Computed values

PBEsol gives CaAu₄Bi₂ intermetallic [R3̄m, no. 166] a volume of the conventional unit cell (hexagonal axes) of 495.5 Å³ and a number of atoms in the cell of 21.
r²SCAN+rVV10 gives the cesium palladium gold sulfide CsPd₂AuS₄ [C2/m, no. 12] a volume of the conventional unit cell (Z = 2) of 425.8 Å³ and a volume per atom of 26.61 Å³.